ZrTi2Sn in Cmcm
functional: r2SCAN
shear modulus G: 58.1 GPa
modulus of elasticity: 149 GPa
Poisson's ratio ν: 0.28
theoretical density: 6.31 g/cm³
bulk modulus: 114 GPa
universal elastic anisotropy index: 1.4

tetragonal Pd8In2Se in P4/mmm
functional: r2SCAN
Pd–Se nearest-neighbor distance: 2.55 Å
Pd–In nearest-neighbor distance: 2.80 Å
minimum Pd–Pd interatomic distance: 2.82 Å

tetragonal MgHgTe2 in I-42d, temperature: 600, bands: hse06, carriers: holes, doping: 19
functional: AMSET without the carriers' screening of phonons (r2SCAN's bands fitted to HSE06's, with spin-orbit coupling)
p-type carrier mobility at 600 K computed with AMSET: 12 cm² V⁻¹ s⁻¹
second-best-axis μp at 600 K computed with AMSET: 11 cm² V⁻¹ s⁻¹
fraction of hole scattering due to polar phonons in the pure crystal at 600 K: 96 %
Fröhlich scattering rate for holes in the pristine material at 600 K: 210.6 per ps
hole mobility at p = 10¹⁹ cm⁻³ and 600 K (AMSET): 11 cm² V⁻¹ s⁻¹
hole conductivity σp from AMSET (10¹⁹ holes/cm³, 600 K): 18 S/cm

Fe2Co4AlSi in P4/nmm
functional: r2SCAN
electronic DOS in a window of about ±0.4 eV centered on the Fermi energy: 0.197 states/eV per atom
degree of spin polarisation around EF: 69.91 %
highest spin moment of any atom: 3.001 μ_B

cubic SrNi4Bi12 in Im-3
functional: r2SCAN+rVV10
EFG asymmetry parameter η at the Bi site: 0.56
Bi quadrupolar coupling magnitude: 213 MHz
highest Bi NQR frequency: 34.6 MHz

rhombohedral K3NaVBr6 in R-3m
functional: r2SCAN+U+rVV10
conduction-band effective mass parallel to the ab plane: 0.44 m_e
electron effective mass along c: 0.46 m_e

ZrTiRh6 in P63/mmc
functional: r2SCAN
principal EFG component Vzz at the Zr site: -0.49 ×10²¹ V/m²
EFG asymmetry parameter η at the Zr site: 0.00
Zr quadrupolar coupling magnitude: 2.07 MHz
highest Zr NQR frequency: 0.621 MHz
principal EFG component Vzz at the Ti site: -0.98 ×10²¹ V/m²
EFG asymmetry parameter η at the Ti site: 0.00

cubic HfFeIrAl in F-43m, hole carriers
functional: r2SCAN with spin–orbit coupling
remark: The undoped crystal's own electrons and holes change the coefficient by 10 μV/K or more up to 10¹⁹ per cm³ at 600 K and up to 10²⁰ at 900 K, and the second set's often at heavier doping and lower temperature too. Those values hang on the gap, and on giving electrons and holes the same relaxation time. HSE06 gives these bands a gap of 1.40 eV
maximum power factor per unit relaxation time (PF/τ) at room temperature: 6.3 ×10¹⁰ W/(m K² s)
maximum power factor per unit relaxation time (PF/τ) at 600 K: 22 ×10¹⁰ W/(m K² s)
maximum power factor per unit relaxation time (PF/τ) at 900 K: 47 ×10¹⁰ W/(m K² s)